DFT results

With r2SCAN+rVV10, we obtain for Tl₂MgGeCl₆ (No. 148) a n(Cl 3p) per atom summed over filled states of 5.5 and an occupied Cl 3p band center relative to the valence band maximum of -2.28 eV.
With r2SCAN+rVV10, we obtain for C13H11N3O (P-1) a n(C 2p) per atom summed over filled states of 2.7, an occupied C 2p band center relative to the valence band maximum of -4.88 eV, a n(H 1s) per atom summed over filled states of 0.7, an occupied H 1s band center relative to the valence band maximum of -5.31 eV, a n(O 2p) per atom summed over filled states of 4.7 and an occupied O 2p band center relative to the valence band maximum of -3.22 eV.
Calculations on Mg₈NiAg₂ (No. 12) with r2SCAN yield a n(Ni 3d) per atom summed over filled states of 9.2, a Ni 3d-band center vs. EF (occupied states) of -1.49 eV, a n(Ag 4d) per atom summed over filled states of 9.9 and an Ag 4d-band center vs. EF (occupied states) of -5.46 eV.
Calculations on Na4LiVI8 (Cmmm) with r2SCAN+U+rVV10 yield a n(V 3d) per atom summed over filled states of 3.5, an occupied V 3d band center relative to the valence band maximum of -1.44 eV, a n(I 5p) per atom summed over filled states of 5.6 and an occupied I 5p band center relative to the valence band maximum of -1.24 eV.
With r2SCAN, we obtain for YPdGa (No. 62) a n(Ga 4p) per atom summed over filled states of 2.4 and a Ga 4p-band center vs. EF (occupied states) of -2.39 eV.
With r2SCAN+rVV10, we obtain for RbNa₂PSe₄ (No. 114) a n(Rb 4p) per atom summed over filled states of 6.0, an occupied Rb 4p band center relative to the valence band maximum of -10.39 eV, a n(P 3p) per atom summed over filled states of 2.9, a n(Se 4p) per atom summed over filled states of 4.8 and an occupied Se 4p band center relative to the valence band maximum of -1.78 eV.
Calculations on K₂BaPb₃O₈ (No. 160) with r2SCAN yield a n(Pb 6p) per atom summed over filled states of 0.9, an occupied Pb 6p band center relative to the valence band maximum of -2.75 eV, a n(O 2p) per atom summed over filled states of 5.0 and an occupied O 2p band center relative to the valence band maximum of -1.39 eV.
Calculations on Sc₄InGeN₂ (No. 187) with r2SCAN yield a n(Sc 3d) per atom summed over filled states of 1.7, a Sc 3d-band center vs. EF (occupied states) of -2.56 eV, a n(In 5s) per atom summed over filled states of 1.2, an In 5s-band center vs. EF (occupied states) of -5.24 eV, a n(In 5p) per atom summed over filled states of 2.4 and an In 5p-band center vs. EF (occupied states) of -2.31 eV.